Computed values

Fr6Zn2O5 (Cm) | r2SCAN+rVV10 | mean Bader basin volume (Fr) 37.8 Å³ | mean Bader basin volume (Zn) 15.4 Å³ | mean Bader basin volume (O) 18.0 Å³